DFT results

Crystal; Symmetry; Method; Remark; Result
NiSrF5; C2/c, No. 15; r²SCAN+U shifted to the HSE06 gap; -; "refractive index n in the crystallographic c direction at λ = 589 nm 1.51; index of refraction along b at a wavelength of 589 nm 1.56; refractive index n at 589 nm for polarisation normal to (100) 1.61"
Sn2Au7Ca2; C2/m, No. 12; r2SCAN; -; formation energy per atom -0.45 eV per atom
melt-quenched amorphous aluminum lanthanum titanium oxide (Al0.61La0.25Ti0.14O1.57); -; r²SCAN+rVV10; a learned potential made the glass; specific mass 4.26 g/cm3
CoFe3; C2/m, No. 12; r2SCAN; -; "electronic DOS in a window of about ±0.4 eV centered on the Fermi energy 0.449 states/eV per atom; spin polarization near E_F -40.90 %; maximum atom-resolved spin moment 2.873 μ_B"